DFT results

MoCrRh6 (space group P-6m2)
functional: r2SCAN+rVV10
cell volume (Z = 1): 109.2 Å³

hexagonal Hf3In (space group P6_3/mmc)
functional: MACE-MPA-0 (machine-learned potential)
cell volume (8 atoms): 175.4 Å³